Calculated properties

Task: estimate the r2SCAN+U result for SnVO(PO4) (space group P-1) (remark: without LO-TO splitting).
Answer: highest-frequency Γ mode without LO–TO splitting 1045 1/cm

Task: estimate the r2SCAN meta-GGA result for NbGa (space group Cmcm) (-1.5% equibiaxial strain in (010), other strain components zero) (remark: without LO-TO splitting).
Answer: highest-frequency Γ mode without LO–TO splitting 317 1/cm